Calculated properties

InS (P63/mmc), (0001) surface by r²SCAN+rVV10 => surface semilocal electron affinity 4.64 eV, surface semilocal ionisation energy 5.88 eV
La3SbS6 (Cmc2_1), Sb_La defect, 8b site (0.19, 0.4, 0.08), under growth conditions most favorable to the defect by r²SCAN+rVV10 with HSE06 band edges (remark: further charges may be stable) => formation energy with Fermi level in mid gap 0.42 eV
Ca5Sb2As2 (Cmce) by r²SCAN+rVV10 => hole mass (along c) 0.42 m_e, hole mass (along b) 0.59 m_e, hole mass (along a) 2.5 m_e
cesium manganese bromide (P6_3/mmc) by r²SCAN+U+rVV10 => electron density of states mass 2.7 m_e, effective density of conduction states at 300 K 1.1e+20 per cm³, distance to the next conduction band of its spin 0.00 eV, hole mass 3.4 m_e, hole density of states mass 6.5 m_e, effective density of valence states at 300 K 4.1e+20 per cm³
NaLiO (P4/nmm) by r2SCAN => mean Bader basin volume (Na) 8.4 Å³, mean Bader basin volume (Li) 2.8 Å³, mean Bader basin volume (O) 18.6 Å³
strontium hafnate (Imma), holes by HSE06 + spin-orbit coupling => Seebeck coefficient at 600 K (doping 1e+18 per cm³) 826 μV/K, Seebeck coefficient at 600 K (doping 1e+19 per cm³) 628 μV/K, Seebeck coefficient at 600 K (doping 1e+20 per cm³) 430 μV/K, Seebeck coefficient at 600 K (doping 1e+21 per cm³) 240 μV/K
BiAl2Y5 (I4/mcm) by r2SCAN => volume 27.7 Å³/atom
NiMgNaAtO6 (P312) by r²SCAN+U => formation energy -1.27 eV/atom
Pt2ScY (P2_1/m) by r2SCAN => states at the Fermi level 0.54 per eV per atom
Ag4Y3Si4 (Immm) by r2SCAN => nearest neighbours (Si–Si) 2.33 Å, nearest neighbours (Ag–Si) 2.42 Å, nearest neighbours (Y–Si) 3.10 Å, nearest neighbours (Y–Ag) 3.14 Å
TaMgN2 (Pnnm), treated as non-magnetic by r2SCAN => volume 10.3 Å³/atom
Ti6O (P-31m), +2% biaxial strain in the (11-20) plane by HSE06 => calculated band gap 0.00 eV